Simulation summary

1. ScTi2Cu2Si3 (space group Cmcm): PBE crystallographic density Dx 4.90 g/cm³, atomization energy per atom 5.01 eV/atom, density of states at the Fermi level 0.50 per eV per atom
2. TiNb2N3 (space group P-6m2): PBEsol crystallographic density Dx 7.421 g/cm³, mean NN distance 2.179 Å, length of lattice vector a 2.917 Å, c lattice constant 8.375 Å, average distance from the Nb site to its 6 nearest neighbors 2.199 Å
3. Rb3AuPb2Sn2 (space group Pmmn): r²SCAN+rVV10 crystallographic density Dx 5.86 g/cm³, atomization energy per atom 2.79 eV/atom
4. Ba2Ag3P2I (space group R-3m): PBE net magnetic moment μ 0.00 μB/atom
5. 2H graphite (C), free-standing 2D crystal, 3-layer slab: LDA (remark: doubtful: differences from other cells or methods may come from unequal k-meshes, smearings or other settings) cleaving energy 0.17 J m-2
6. TlBiS2 (space group R-3m): r²SCAN+rVV10 lowest zone-center optical phonon frequency 42 cm⁻¹, highest optical phonon frequency for q → 0 including the nonanalytic term 246 cm⁻¹, average frequency of the IR-active modes 78 cm⁻¹
7. MnFeC (space group P2/m), double counting: fixed, kelvin: 600: PBEsol+DMFT at 600 K with a fixed double counting, paramagnetic DMFT spectral gap in the paramagnetic state 0.0 eV, DFT+DMFT mass enhancement factor 3.3, Sommerfeld coefficient γ per formula unit from DMFT 53.1 mJ/(mol K²), largest long-lived local moment along one axis in paramagnetic DMFT 1.7 μ_B, maximum DMFT instantaneous local moment √⟨m_z²⟩ 2.52 μ_B
8. Ge3C (space group P-4m2): PBEsol lowest optical phonon frequency at Γ (imaginary shown as negative) 95.74 cm⁻¹